First-principles data

- orthorhombic KU₂S₆ in No. 71: r²SCAN (remark: doubtful: this method may have relaxed the cell to another structure than the given one) cell volume V (18 atoms) 452.5 Å³, volume per atom 25.14 Å³
- trigonal Nb₃Cr₃C₂N₄ in No. 156: MS-B86bl cell volume (Z = 1) 119.7 Å³
- chalcopyrite MgSiAs2 in I-42d: PET-OMat-S (machine-learned potential) unit cell volume (Z = 4) 385.8 Å³
- orthorhombic RbCoHfF₇ in No. 63: PBE+U cell volume 594.0 Å³, number of formula units Z 4, volume per atom 14.85 Å³